Compound  Space group  Case  Functional  Result  experiment
NiGeSe  Pca21  -  r²SCAN  mass per unit volume 7.16 g/cm³; E_hull (compound itself excluded from the hull) 22 meV per atom; energy of cohesion 3.99 eV per atom; DOS at the Fermi level 0.05 per eV per atom  -
GaTiZr  P63/mmc, no. 194  -  r²SCAN  mass per unit volume 6.44 g/cm³; energy of cohesion 4.87 eV per atom; DOS at the Fermi level 0.91 per eV per atom  -
PbTlPd  P4/mbm, no. 127  no spin  r²SCAN+rVV10  mass per unit volume 12.76 g/cm³; energy of cohesion 3.50 eV per atom; DOS at the Fermi level 0.337 per eV per atom  -
Th2C2N  C2/m, no. 12  -  r²SCAN  mass per unit volume 10.22 g/cm³; E_hull (compound itself excluded from the hull) 21 meV per atom; energy of cohesion 7.29 eV per atom; DOS at the Fermi level 0.31 per eV per atom  -
SnSr2B6S12  Cc, no. 9  -  r²SCAN  mass per unit volume 2.60 g/cm³; energy of cohesion 4.66 eV per atom  -
LiNbRhAl  F-43m  -  r²SCAN  mass per unit volume 6.65 g/cm³; E_hull (compound itself excluded from the hull) -21 meV per atom; energy of cohesion 4.87 eV per atom  -
lithium cyanide (LiCN)  Pmmn, no. 59  -  r²SCAN  mass per unit volume 1.53 g/cm³; E_hull (compound itself excluded from the hull) 352 meV per atom; energy of cohesion 4.95 eV per atom  LiCN (orthorhombic, Pnma): density = 1.0755 g/cm³
LaAuAs  P63/mmc  -  GGA-PBE  mass per unit volume 9.40 g/cm³; E_hull (compound itself excluded from the hull) 78 meV per atom; energy of cohesion 4.39 eV per atom; DOS at the Fermi level 1.01 per eV per atom  -
sodium beryllium borate fluoride (NaBe2(BO3)F2)  P321, no. 150  -  r²SCAN  mass per unit volume 2.26 g/cm³; energy of cohesion 5.73 eV per atom  -
Cs2CdSe2O6  R-3m, no. 166  -  r²SCAN  mass per unit volume 5.09 g/cm³; E_hull (compound itself excluded from the hull) -25 meV per atom; energy of cohesion 3.63 eV per atom  -
TlAgTe  F-43m  -  r²SCAN  mass per unit volume 8.33 g/cm³; E_hull (compound itself excluded from the hull) 81 meV per atom; energy of cohesion 2.59 eV per atom  -
Nb4TaHf  P-3m1, no. 164  -  r²SCAN  mass per unit volume 10.86 g/cm³; E_hull (compound itself excluded from the hull) 39 meV per atom; DOS at the Fermi level 1.31 per eV per atom  -
MgRh4Al3  Im-3m  -  r²SCAN  mass per unit volume 7.95 g/cm³; E_hull (compound itself excluded from the hull) -7 meV per atom; DOS at the Fermi level 0.18 per eV per atom  -
V2Mg3B10  Cmmm, no. 65  -  GGA-PBE  mass per unit volume 3.61 g/cm³; energy of cohesion 5.55 eV per atom; DOS at the Fermi level 0.11 per eV per atom  -
OsHf2B2  P4/mbm, no. 127  no spin  GGA-PBE  mass per unit volume 14.62 g/cm³; energy of cohesion 7.55 eV per atom; DOS at the Fermi level 0.31 per eV per atom  -
CoMnCa2Si2  P-4m2, no. 115  -  r²SCAN  mass per unit volume 3.57 g/cm³; E_hull (compound itself excluded from the hull) 80 meV per atom; energy of cohesion 4.03 eV per atom; DOS at the Fermi level 0.33 per eV per atom  -
CuCs3O3  R3, no. 146  -  GGA-PBE  mass per unit volume 4.16 g/cm³; E_hull (compound itself excluded from the hull) 61 meV per atom; energy of cohesion 3.09 eV per atom  -
PdMnSb  P4/nmm, no. 129  -  r²SCAN  mass per unit volume 8.31 g/cm³; energy of cohesion 3.69 eV per atom; DOS at the Fermi level 0.322 per eV per atom  -
TiLa2CaO6  P21/c, no. 14  -  GGA-PBE  mass per unit volume 5.54 g/cm³; E_hull (compound itself excluded from the hull) 33 meV per atom; energy of cohesion 6.72 eV per atom  -
Bi2HgNi2Sb  P63/mmc, no. 194  no spin  r²SCAN  mass per unit volume 10.11 g/cm³; energy of cohesion 2.86 eV per atom; DOS at the Fermi level 0.384 per eV per atom  -
Ir5Mg2SiB2  P4/mbm, no. 127  -  GGA-PBE  mass per unit volume 13.68 g/cm³; E_hull (compound itself excluded from the hull) -99 meV per atom; energy of cohesion 6.26 eV per atom; DOS at the Fermi level 0.12 per eV per atom  -
GaInO2  R-3m, no. 166  -  GGA-PBEsol  mass per unit volume 7.079 g/cm³; mean distance to the closest neighbouring atom 2.067 Å; lattice constant a 2.995 Å; cell length c 19.61 Å; mean distance between the indium site and the 2 closest atoms 2.255 Å  -
Ta2Ba5O10  C2/m, no. 12  -  r²SCAN  mass per unit volume 6.39 g/cm³; energy of cohesion 6.27 eV per atom  -
Y(SH)S  P21/m  -  r²SCAN  mass per unit volume 3.34 g/cm³; E_hull (compound itself excluded from the hull) 7 meV per atom; energy of cohesion 4.65 eV per atom  -
IrAu3Zn5  I4mm  -  r²SCAN  mass per unit volume 13.69 g/cm³; energy of cohesion 2.95 eV per atom; DOS at the Fermi level 0.22 per eV per atom  -
Cs2Se  Fm-3m  -  rev-vdW-DF2  mass per unit volume 3.91 g/cm³; E_hull (compound itself excluded from the hull) 16 meV per atom  Cs2Se (phase not stated): density = 4.39 g/cm³ (pycnometric)
CsAsF6  R-3  -  r²SCAN+rVV10  mass per unit volume 4.16 g/cm³; E_hull (compound itself excluded from the hull) -294 meV per atom; energy of cohesion 3.85 eV per atom  -
α-sodium cobalt oxide  -  -  r²SCAN  mass per unit volume 5.10 g/cm³; E_hull (compound itself excluded from the hull) -52 meV per atom; energy of cohesion 4.46 eV per atom  -
In2Na5Te6  Cmc21, no. 36  -  r²SCAN+rVV10  mass per unit volume 4.59 g/cm³; E_hull (compound itself excluded from the hull) -14 meV per atom; energy of cohesion 2.86 eV per atom  -
CoNa2O3  Cmcm, no. 63  -  r²SCAN  mass per unit volume 3.56 g/cm³; E_hull (compound itself excluded from the hull) 50 meV per atom; energy of cohesion 3.99 eV per atom  -
rhombohedral barium metatitanate  -  -  r²SCAN  mass per unit volume 5.94 g/cm³; E_hull (compound itself excluded from the hull) -41 meV per atom; energy of cohesion 6.46 eV per atom  BaTiO3 (P4mm): density = 6.08 g/cm³
Ti2Al2O7  C2/m, no. 12  -  r²SCAN  mass per unit volume 3.76 g/cm³; E_hull (compound itself excluded from the hull) 56 meV per atom; energy of cohesion 6.57 eV per atom  -